Calculations on tetragonal Y4Au3Li (P4/mmm, #123) with HSE12s yield a lowest optical phonon at the zone centre (negative if imaginary) of 39.11 cm⁻¹.
With PET-OMAD-S (machine-learned potential), we obtain for monoclinic YAgTe2 (C2/m, #12) a lowest optical phonon at the zone centre (negative if imaginary) of 59.55 cm⁻¹.
Calculations on Si4GeSn3 (R3m) (+1% biaxial strain in the (0001) plane) with PET-OMAD-S (machine-learned potential) yield a lowest optical phonon at the zone centre (negative if imaginary) of 28.05 cm⁻¹.
With HSE06, we obtain for cubic CaSiO3 perovskite (Pm-3m) (+1.5% biaxial strain in the (110) plane) a lowest optical phonon at the zone centre (negative if imaginary) of 200.6 cm⁻¹.